Computed values

At the r2SCAN level, ordered AgGeSbSe$_{2.5}$S$_{0.5}$ [Pc] shows a shear elastic modulus of 15 GPa and a Young modulus of 37 GPa.

At the r2SCAN level, Ag$_{2}$Se [Pnma] shows a shear elastic modulus of 15 GPa and a Young modulus of 42 GPa.

At the r2SCAN level, BeSeO3·H2O [P212121] shows a shear elastic modulus of 25.6 GPa, a Young modulus of 58.8 GPa, a Poisson ratio of 0.15, a density ρ of 3.11 g/cc, a bulk modulus (K) of 25.1 GPa and a universal anisotropy index A^U of 2.1.

At the r2SCAN level, LaMg$_{2}$Ag$_{2}$In$_{2}$ [R$\bar{3}$m] shows a shear elastic modulus of 25.1 GPa, a Young modulus of 65.8 GPa, a Poisson ratio of 0.31, a density ρ of 6.38 g/cc, a bulk modulus (K) of 56.9 GPa and a universal anisotropy index A^U of 3.4.

According to r2SCAN, Sc$_{4}$P$_{3}$Te [P6$_{3}$/mmc] has a shear elastic modulus of 64.3 GPa, a Young modulus of 157 GPa, a Poisson ratio of 0.22, a density ρ of 4.10 g/cc, a bulk modulus (K) of 93.1 GPa and a universal anisotropy index A^U of 0.11.